First-principles data

When Li5Sn2 [R-3m, #166] is calculated with r2SCAN, the unit cell volume (hexagonal axes) is 379.0 Å³, the number of formula units Z is 3 and the volume per atom is 18.05 Å³.
We ran PET-MAD-S 1.6 (machine-learned potential) on YPdAu4 [R3m, #160] and found that its unit cell volume (hexagonal axes) is 343.0 Å³, its number of formula units Z is 3 and its volume per atom is 19.05 Å³.
When Co2HfAl [Fm-3m, #225] is calculated with r2SCAN, the unit cell volume is 219.2 Å³ and the number of formula units Z is 4.
When MoGa2Si [P2_1/c, #14] is calculated with r2SCAN, the volume of the unit cell is 294.4 Å³ and the number of atoms in the cell is 16.
When molybdenite (MoS2) [P6_3/mmc, #194] is calculated with rev-vdW-DF2, the unit cell volume (Z = 2) is 108.4 Å³.
When NbCu3 [P4/mmm] is calculated with PET-OMAD-S (machine-learned potential), the cell volume is 51.86 Å³ and the number of formula units Z is 1.
We ran PET-OMat-S (machine-learned potential) on Ru4IrRh3Co6 [Pm, #6] and found that its cell volume is 180.6 Å³ and its number of atoms in the cell is 14.
When KCu3S2 [Fd-3m, #227] is calculated with r2SCAN+rVV10, the unit cell volume (96 atoms) is 1960 Å³.
When CuBi2VO6 [C2/m] is calculated with PBEsol, the unit cell volume is 244.5 Å³ and the number of formula units Z is 2.
We ran GFN1-xTB (tight binding) on In4P2AsSb [P-4m2, #115] and found that its unit-cell volume is 229.2 Å³ and its number of formula units Z is 1.
When TaVO5 [P2/m, #10] is calculated with MS2, the unit cell volume (14 atoms) is 156.9 Å³.
When NiPtAl3 [P3m1, #156] is calculated with PBEsol, the unit cell volume (5 atoms) is 73.72 Å³ and the volume per atom is 14.74 Å³.
We ran HSE06 on InAl2As2Sb [Pm, #6] and found that its unit cell volume is 318.7 Å³ and its number of formula units Z is 2.
When CdZn2S2Se [I-4m2, #119] is calculated with PBEsol, the volume of the unit cell (12 atoms) is 263.6 Å³.
We ran r2SCAN on Zr3TaN4 [P4/mmm] and found that its unit cell volume (Z = 1) is 93.36 Å³ and its volume per atom is 11.67 Å³.
When CsLiMg2Bi2 [P-3m1, #164] is calculated with r2SCAN, the conventional cell volume is 195.8 Å³ and the number of atoms in the cell is 6.
We ran PBEsol on LaTaO4 [Cmmm, #65] and found that its conventional cell volume is 175.1 Å³, its number of atoms in the cell is 12 and its volume per atom is 14.60 Å³.
When V2SiMoC4 [P3m1, #156] is calculated with SCAN+rVV10, the volume of the unit cell (8 atoms) is 91.12 Å³.
We ran r2SCAN on Ti3ON3 [I-43m, #217] and found that its unit-cell volume (56 atoms) is 596.4 Å³.
We ran r2SCAN on In3GaGe4O14 [R-3m, #166] and found that its cell volume V (hexagonal axes) is 676.9 Å³ and its number of atoms in the cell is 66.
We ran LDA on B20 ReSi and found that its unit-cell volume is 106.1 Å³ and its number of atoms in the cell is 8.
We ran r2SCAN on Mg4Zn3O7 [I4/mmm, #139] and found that its cell volume V (Z = 2) is 265.7 Å³ and its volume per atom is 9.490 Å³.
We ran r2SCAN on Ba4Ag [Pm-3m, #221] and found that its cell volume V (5 atoms) is 295.8 Å³.
We ran PET-OMAD-S (machine-learned potential) on Nb4AlC3 MAX phase and found that its cell volume is 203.9 Å³ and its number of formula units Z is 2.
We ran r2SCAN on Hf3Nb4Pt [P4/mmm] and found that its unit cell volume is 151.3 Å³ and its number of atoms in the cell is 8.
We ran HSE06 on FrRbAg2Te2 [P-3m1] and found that its volume of the conventional unit cell (6 atoms) is 223.9 Å³ and its volume per atom is 37.32 Å³.
We ran PBEsol on MgCoPtIn [P4/mmm] and found that its conventional cell volume (16 atoms) is 241.1 Å³.
When Sr3YGaO6 [R-3c, #167] is calculated with r2SCAN, the cell volume V (hexagonal axes, Z = 6) is 936.5 Å³ and the volume per atom is 14.19 Å³.
We ran PET-OMat-S (machine-learned potential) on GdAl2 [P6/mmm, #191] and found that its volume of the conventional unit cell is 64.47 Å³ and its number of atoms in the cell is 3.
We ran PBEsol on Nb2Mo2CN3 [P2/m, #10] and found that its volume of the conventional unit cell (Z = 1) is 81.32 Å³.
We ran PBEsol on Pb5SnSe6 [C2/m, #12] and found that its cell volume (Z = 2) is 668.8 Å³.
When La3TlN [Pm-3m, #221] is calculated with r2SCAN+rVV10, the volume of the unit cell (5 atoms) is 133.6 Å³ and the volume per atom is 26.71 Å³.